Calculated properties

Compound & Symmetry & System & Method & Remark & Result & experiment \\
\hline
orthorhombic Sr$_3$Ir$_2$Ga$_3$ & Cmcm, #63 & - & DFT (r2SCAN) & - & partial DOS of Sr 4d states at E$_F$ per eV and Sr atom 0.47; partial DOS of Ir 5d states at E$_F$ per eV and Ir atom 0.54; partial DOS of Ga 4s states at E$_F$ per eV and Ga atom 0.037; partial DOS of Ga 4p states at E$_F$ per eV and Ga atom 0.63 & - \\
orthorhombic MoPd & Pmma, #51 & +3% biaxial strain in the (100) plane & PET-OMAD-S (machine-learned potential) & - & strain energy E$_s$ 31.27 meV atom⁻¹; average of the two in-plane principal stresses (tension taken as positive) 10.61 GPa & - \\
monoclinic ordered Sc$_2$Te$_{2.5}$S$_{0.5}$ & C2/m, #12 & at 300 K & r²SCAN+rVV10 & metallic, and in good metals electrons carry most of the heat; the lattice part leaves out scattering by electrons, so may be too high & phonon thermal conductivity in the a direction inside one 100 nm grain 1.3 W m⁻¹ K⁻¹; intragrain lattice thermal conductivity along b for a grain size of 100 nm 2.7 W m⁻¹ K⁻¹; κ$_L$ ∥ c (within one 100 nm grain) 1.0 W m⁻¹ K⁻¹ & - \\
tetragonal Y$_2$Cr$_2$O$_7$ & I4$_1$/a, #88 & - & r²SCAN+U & - & volume magnetization μ$_{0M}$ 0.38 T & - \\
orthorhombic NbCo & Pmma, #51 & - & hybrid DFT (HSE06) & - & electronic density of states near the Fermi level (within about 0.2 eV) 0.640 states/eV per atom; Fermi velocity averaged over the Fermi surface 4.549 10⁵ m/s & - \\
α-CuInSe$_2$ & - & - & HSEsol & - & Debye temp. 239 K & Debye temperature 221.9 K (chalcopyrite) \\
monoclinic OsRuFe$_2$P$_8$ & C2/m, #12 & - & mBJ & doubtful & reciprocal of the direction-averaged inverse hole effective mass 0.401 m0 & - \\
monoclinic K$_3$PaBr$_6$ & P2$_1$/c, #14 & - & r²SCAN+rVV10 & - & convex hull distance ΔE$_{hull}$ 54 meV atom⁻¹; cohesive energy (E$_{coh}$) 3.66 eV/atom; D$_{calc}$ 3.81 g cm⁻³; E$_{form}$ (SOC) -1.787 eV/atom & - \\
rhombohedral CaGeF$_6$ & R$\bar{3}$m, #166 & - & SevenNet-0 (machine-learned potential) & - & min. optical phonon freq. at Γ (imag. as negative) -88.06 cm^-1 & - \\
monoclinic C$_{15}$H$_{18}$ClNO$_2$ & P2$_1$, #4 & - & r²SCAN+rVV10 & - & principal component of the electric field gradient at the nitrogen site -3.34 ×10²¹ V/m²; N quadrupolar asymmetry parameter η$_Q$ 0.28; magnitude of C$_Q$(N) 1.65 MHz; max. NQR freq. (N) 1.35 MHz; principal component of the electric field gradient at the chlorine site 34.1 ×10²¹ V/m²; Cl quadrupolar asymmetry parameter η$_Q$ 0.14 & - \\
chalcopyrite InGaP2 & I-42d & Ga vacancy & r²SCAN with HSE06 band edges & - & zero-phonon line for hole capture in charge state -3 1.26 eV; structural relaxation energy after a defect of charge -3 captures a hole 0.13 eV; mean energy of the phonons coupled to hole capture by a centre of charge -3 22 meV; luminescence band maximum for radiative capture of a hole by the defect with charge -3 1.13 eV & - \\
orthorhombic SrIrCuAl$_5$ & Imm2, #44 & - & DFT (r2SCAN) & - & N(E$_F$) with SOC 0.28 per eV per atom & - \\